{"compound": "C14H16O5", "space_group": "P-1, #2", "method": "r²SCAN+rVV10 shifted to the HSE06 gap", "refractive index at 589 nm in a direction 34° from the b axis": 1.58, "real part of the refractive index at 589 nm with the electric field 18° off the a axis": 1.72, "RI at 589 nm (26° from the c axis)": 1.81}
{"compound": "CaLa2SnO6", "space_group": "R-3, #148", "method": "GW (G₀W₀@HSE06)", "computed smallest valence-to-conduction band gap at the same k-point [eV]": 6.731}
{"compound": "Ti6Al2C", "space_group": "Fm-3m, #225", "method": "DFT (r2SCAN)", "imaginary part of the interband dielectric function at 3 eV": 13, "imaginary part of the interband dielectric function at 5 eV": 5.3}
{"compound": "NaLiF2", "space_group": "R-3m", "method": "hybrid DFT (HSE06)", "computed smallest direct gap [eV]": 9.60, "computed Eg (with SOC) [eV]": 9.58}
{"compound": "SrCoHf2N4", "space_group": "Cmcm, #63", "method": "DFT (r2SCAN)", "ΔE to next VB (same spin) [eV]": 0.00}
{"compound": "CeIr2P2", "space_group": "P4/nmm, #129", "method": "DFT (r2SCAN)", "plasma frequency ωp [eV]": 1.95, "Fermi-surface rms average of vF [×10⁵ m/s]": 2.06, "electrical resistivity times electron MFP [×10⁻¹⁶ Ω m²]": 35.5, "ωp,min [eV]": 1.59, "plasma frequency along the direction where it is highest [eV]": 2.52, "product of resistivity and electron mean free path along the most favourable axis [×10⁻¹⁶ Ω m²]": 23.5}
{"compound": "rhombohedral cadmium cyanamide (01-12)/cubic silicon(100) heterointerface", "method": "r²SCAN+rVV10 with HSE06 band edges", "valence band discontinuity ΔEv (positive if higher in CdCN2) [eV]": -1.73, "conduction band discontinuity ΔEc (positive if higher in CdCN2) [eV]": 0.75}
{"compound": "TiCoRhCu", "space_group": "Pmmm, #47", "method": "DFT (r2SCAN)", "reflectivity (450 nm) [%]": 68, "reflectivity (550 nm) [%]": 67, "reflectivity (633 nm) [%]": 65, "reflectivity (650 nm) [%]": 65}
{"compound": "Zr3Cu4Ga4", "space_group": "Immm, #71", "method": "DFT (r2SCAN)", "shear elastic modulus [GPa]": 76, "Young's modulus of elasticity [GPa]": 191}
{"compound": "La3BeInS7", "space_group": "P63, #173", "method": "DFT (r2SCAN)", "max. thickness-shear k² [%]": 7.4, "highest e31,f under substrate clamping [C/m2]": 0.70, "(e31,f²/ε)_max [GPa]": 3.0}
{"compound": "Mo2Si4O7(PO4)4", "space_group": "P-1, #2", "system": "at T = 300 K", "method": "r²SCAN+U", "upper cut-off frequency enclosing 50% of the integrated spectral thermal conductivity κ(ω) [cm^-1]": 97}
{"compound": "potassium peroxide", "space_group": "Cmce, #64", "method": "vdW-DF3-opt2", "E_f [eV per atom]": -1.24, "measured": "formation enthalpy -494.1 kJ/mol (298.15 K)"}
{"compound": "silver tetraiodomercurate", "space_group": "I-4, #82", "system": "electron carriers", "method": "r²SCAN + spin-orbit coupling", "Seebeck coefficient α for a doping density of 1e+18/cm³ at 900 K [μV/K]": -501, "Seebeck coefficient α for a doping density of 1e+19/cm³ at 900 K [μV/K]": -309, "Seebeck coefficient α for a doping density of 1e+20/cm³ at 900 K [μV/K]": -158, "Seebeck coefficient α for a doping density of 1e+21/cm³ at 900 K [μV/K]": -70}
{"compound": "GaB2N2P", "space_group": "P3m1", "method": "r²SCAN+rVV10", "unit-cell edge length a [Å]": 2.676, "lattice parameter c [Å]": 20.64, "crystal density [g/cm^3]": 3.901, "average distance from each atom to its closest neighbor [Å]": 1.798}
{"compound": "Sc4Ir3", "space_group": "R-3m", "method": "SOGGA11", "cell volume per atom [A^3/atom]": 19.1}
{"compound": "SnGe4", "space_group": "R3m, #160", "system": "+1.6% uniaxial deformation along [0001], cell otherwise fixed", "method": "DFT (r2SCAN)", "wavenumber of the lowest-lying optical phonon at the Brillouin zone centre (negative if imaginary) [cm^-1]": 40.23}
{"compound": "Hf2Ta2C3N", "space_group": "Pmmm, #47", "method": "DFT (PBEsol)", "computed E_gap [eV]": 0.00}
{"compound": "Pd2InSe3", "space_group": "P-3m1, #164", "method": "DFT (r2SCAN)", "indium electric field gradient (Vzz) [×10²¹ V/m²]": -6.98, "asymmetry parameter η of the In EFG tensor": 0.00, "magnitude of CQ(In) [MHz]": 130, "highest pure quadrupole resonance frequency of indium [MHz]": 21.7, "selenium electric field gradient (Vzz) [×10²¹ V/m²]": -4.93, "asymmetry parameter η of the Se EFG tensor": 0.40}
{"compound": "tellurium dioxide", "space_group": "C2/c, #15", "system": "electron carriers", "method": "r²SCAN + spin-orbit coupling", "Seebeck coefficient α for a doping density of 1e+18/cm³ at 300 K [μV/K]": -490, "Seebeck coefficient α for a doping density of 1e+19/cm³ at 300 K [μV/K]": -295, "Seebeck coefficient α for a doping density of 1e+20/cm³ at 300 K [μV/K]": -124, "Seebeck coefficient α for a doping density of 1e+21/cm³ at 300 K [μV/K]": -49}
{"compound": "Y2Sc3Ni2", "space_group": "C2/m, #12", "method": "DFT (r2SCAN)", "slope of ln(magnetic moment) vs. ln(volume)": 0.02, "modulus of hydrostatic compression [GPa]": 59.7}
{"compound": "Ni2CoS4", "space_group": "Imma, #74", "method": "DFT (r2SCAN)", "E_f [eV per atom]": -0.53}
{"compound": "CrMo2S4", "space_group": "C2/c, #15", "method": "hybrid DFT (HSE06)", "computed E_gap [eV]": 0.26}
{"compound": "zirconium(IV) nitride", "space_group": "R-3m, #166", "system": "(11-20)-oriented surface, t_film = 3.4 Å", "method": "DFT (r2SCAN)", "γ_surf [J m⁻²]": 1.86}
{"compound": "MgHfNi2Bi2", "space_group": "I-42d, #122", "method": "r²SCAN + spin-orbit coupling", "remark": "The undoped crystal's own electrons and holes change the coefficient by 10 μV/K or more up to 10¹⁸ per cm³ at 300 K, up to 10¹⁹ at 600 K and up to 10²⁰ at 900 K, and the second set's often at heavier doping and lower temperature too. Those values hang on the gap, and on giving electrons and holes the same relaxation time. HSE06 gives these bands a gap of 0.26 eV", "thermopower S (undoped, a direction, 300 K) [μV/K]": -8, "thermopower S (undoped, a direction, 600 K) [μV/K]": -2, "thermopower S (undoped, a direction, 900 K) [μV/K]": -3, "intrinsic Scc(300 K) [μV/K]": 264, "intrinsic Scc(600 K) [μV/K]": 94, "intrinsic Scc(900 K) [μV/K]": 73}